Computed values

crystal, symmetry, theory, result
Mg23Gd6C, Fm-3m, r2SCAN, Gd-5d N(E_F) per eV per Gd atom 0.97; Gd-4f N(E_F) per eV per Gd atom 0.029; C-2p N(E_F) per eV per C atom 0.15
SrSc2Pt3, P4/mmm, r2SCAN, Sr-4d N(E_F) per eV per Sr atom 0.56; Sc-3d N(E_F) per eV per Sc atom 0.57; Pt-5d N(E_F) per eV per Pt atom 0.17
Ba2CrThTe7, Pnma, r²SCAN+rVV10, Ba-5d N(E_F) per eV per Ba atom 0.025; Cr-3d N(E_F) per eV per Cr atom 0.060; Th-6d N(E_F) per eV per Th atom 0.038; Th-5f N(E_F) per eV per Th atom 0.050; Te-5s N(E_F) per eV per Te atom 0.007; Te-5p N(E_F) per eV per Te atom 0.11
VSn2, P6222, r2SCAN, V-3d N(E_F) per eV per V atom 1.58; Sn-5s N(E_F) per eV per Sn atom 0.092; Sn-5p N(E_F) per eV per Sn atom 0.17
Zn5Sr2Ge, Cmcm, r2SCAN, Sr-4d N(E_F) per eV per Sr atom 0.85; Zn-3d N(E_F) per eV per Zn atom 0.009; Ge-4s N(E_F) per eV per Ge atom 0.027; Ge-4p N(E_F) per eV per Ge atom 0.67
AuPd3Am4, Pmm2, r2SCAN, Am-6d N(E_F) per eV per Am atom 0.39; Am-5f N(E_F) per eV per Am atom 0.54; Pd-4d N(E_F) per eV per Pd atom 0.12; Au-5d N(E_F) per eV per Au atom 0.043
AgAu3ZnGa, P21/m, r2SCAN, Ag-4d N(E_F) per eV per Ag atom 0.046; Au-5d N(E_F) per eV per Au atom 0.072; Zn-3d N(E_F) per eV per Zn atom 0.006; Ga-4s N(E_F) per eV per Ga atom 0.14; Ga-4p N(E_F) per eV per Ga atom 0.38
Ga4Co5V, P4/mmm, r2SCAN, V-3d N(E_F) per eV per V atom 1.09; Co-3d N(E_F) per eV per Co atom 0.51; Ga-4s N(E_F) per eV per Ga atom 0.018; Ga-4p N(E_F) per eV per Ga atom 0.14
Pt5Rh7, C2/m, r2SCAN, Rh-4d N(E_F) per eV per Rh atom 1.73; Pt-5d N(E_F) per eV per Pt atom 1.13
RhSnS4, C2/m, r²SCAN+rVV10, Rh-4d N(E_F) per eV per Rh atom 0.95; Sn-5s N(E_F) per eV per Sn atom 0.013; Sn-5p N(E_F) per eV per Sn atom 0.044; S-3p N(E_F) per eV per S atom 0.71
GaSc4GeC2, P-6m2, r2SCAN, Sc-3d N(E_F) per eV per Sc atom 0.19; Ga-4s N(E_F) per eV per Ga atom 0.051; Ga-4p N(E_F) per eV per Ga atom 0.57; Ge-4s N(E_F) per eV per Ge atom 0.025; Ge-4p N(E_F) per eV per Ge atom 0.32; C-2p N(E_F) per eV per C atom 0.023
V4YbO8, P21/c, r²SCAN+U, Yb-5d N(E_F) per eV per Yb atom 0.012; Yb-4f N(E_F) per eV per Yb atom 1.88; V-3d N(E_F) per eV per V atom 0.48; O-2p N(E_F) per eV per O atom 0.063